Computed values

| Crystal | Space group | Method | Mean atomic volume at T = 300 K from the PBEsol functional with lattice vibrations [Å3/atom] |
|---|---|---|---|
| Lu₃Au₃Sb₄ | No. 220 | PBEsol, at 300 K with vibrations | 23.11 |